r2SCAN+rVV10 predicts that GeSb4S7 (P-3m1, trigonal) has a percent change in lattice parameter a per 1% change in volume of 0.15 and a percent change in lattice parameter c per 1% change in volume of 0.70.

r2SCAN+rVV10 gives Al2SiTe (I-42d) a percent change in lattice parameter a per 1% change in volume of 0.35 and a percent change in lattice parameter c per 1% change in volume of 0.31.

r²SCAN gives Li2P2S6 (C2/m) a percent change in lattice parameter a per 1% change in volume of 0.34, a Δb/b (%) per 1% ΔV/V of 0.38 and a percent change in lattice parameter c per 1% change in volume of 0.50.

r2SCAN+U predicts that Ba3CrO5 (barium chromium oxide) (I4/mcm, tetragonal) has a percent change in lattice parameter a per 1% change in volume of 0.40 and a percent change in lattice parameter c per 1% change in volume of 0.20.

r2SCAN+rVV10 predicts that 1T-PtSe2 (P-3m1, trigonal) has a percent change in lattice parameter a per 1% change in volume of -0.06 and a percent change in lattice parameter c per 1% change in volume of 1.12.

r²SCAN gives inverse spinel Mg2TiO4 (Imma) a percent change in lattice parameter a per 1% change in volume of 0.38, a Δb/b (%) per 1% ΔV/V of 0.28 and a percent change in lattice parameter c per 1% change in volume of 0.34.

r2SCAN+U gives Ba3VO5 (barium vanadium oxide) (I4/mcm, tetragonal) a percent change in lattice parameter a per 1% change in volume of 0.41 and a percent change in lattice parameter c per 1% change in volume of 0.17.

r²SCAN gives Sr3CaRhO6 (strontium calcium rhodium oxide) (R-3c, rhombohedral) a percent change in lattice parameter a per 1% change in volume of 0.37 and a percent change in lattice parameter c per 1% change in volume of 0.27.

r²SCAN predicts that CdBeO2 (cadmium beryllium oxide) (I-42d, tetragonal) has a percent change in lattice parameter a per 1% change in volume of 0.10 and a percent change in lattice parameter c per 1% change in volume of 0.80.